Calculated properties

α-AuSe [C2/m]; r2SCAN+rVV10; theoretical density: 9.75 g/cm3; signed distance to the hull of all other phases (positive above): -54 meV atom⁻¹; cohesive energy (E_coh): 3.34 eV atom⁻¹; DOS at EF: 0.10 per eV per atom
Li5CuO6 [C2/m]; DFT (PBE); theoretical density: 3.02 g/cm3; signed distance to the hull of all other phases (positive above): 59 meV atom⁻¹; cohesive energy (E_coh): 3.80 eV atom⁻¹; DOS at EF: 0.37 per eV per atom
NiBi2 [Fm-3m]; DFT (r2SCAN); intrinsic resistivity at 300 K: 12.3 micro-ohm cm
lithium metaborate [I-42d], gap: G0W0; the Bethe-Salpeter equation (on r2SCAN's bands); BSE binding energy of the lowest singlet exciton: 0.669 eV; energy separation from S1 to the first bright excitonic state: 568 meV; singlet–triplet energy gap ΔEST: 73.1 meV
strontium nitride hydride [R-3m]; vdW-DF2; volume: 20.9 Å3/atom
ordered GaTe0.5Se0.5 [P3m1], -1.2% biaxial strain in the (0001) plane; PBE+D3(BJ); electron effective mass: 0.09 m0
CLYC [P-3m1]; DFT (r2SCAN); high-frequency relative permittivity: 2.76
beta-silicon carbide; HSE06@PBE; calculated Eg: 2.26 eV; vs lab value: band gap 2.39 eV (cubic, 300 K)